Br5Cs2HV2 in Amm2; r2SCAN+U; density 4.13 g/cm³; energy above competing phases 31 meV/atom
double perovskite Cs2AgInBr6 in Fm-3m; r²SCAN; energy of formation -1.38 eV/atom
cesium cadmium palladium bromide Cs2CdPdBr6 in Fm-3m; r²SCAN; density 4.99 g/cm³; energy above competing phases 44 meV/atom; cohesive energy 2.71 eV/atom; states at Fermi level 0.05 per eV per atom
Pt2Cu3 intermetallic in P-3m1; SevenNet-0 (machine-learned potential) (remark: without LO-TO splitting); top optical phonon 229 cm-1
terbium gold germanide TbAuGe in P63mc; r²SCAN; bulk modulus 102 GPa
NaCaBi intermetallic in Pnma; r2SCAN+rVV10; density 4.99 g/cm³; energy above competing phases -33 meV/atom; cohesive energy 2.80 eV/atom
CFLa2 in P-3m1; r²SCAN; net moment 0.00 μB/atom
silver gold selenide AgAuSe in Pnma; r2SCAN+rVV10; density 9.75 g/cm³; energy above competing phases 36 meV/atom; cohesive energy 3.30 eV/atom
rubidium aluminum selenide RbAlSe2 in I-42d; r²SCAN; calculated band gap 3.36 eV
B4CZr3 in P63/mmc; r²SCAN; density 6.21 g/cm³; energy above competing phases 30 meV/atom; cohesive energy 7.20 eV/atom; states at Fermi level 0.11 per eV per atom
BaIn8 intermetallic in P4/mmm; r²SCAN; share of sunlight that a flat surface absorbs 21 %; plasmonic quality −ε1/ε2 at 633 nm 1.08; reflectance at 633 nm 79 %; transmittance of daylight through a film 10 nm thick 16 %; contrast of the reflectance between polarisations at 633 nm 5 points
Al3BC3 in P63; r²SCAN; volume 10.5 Å³/atom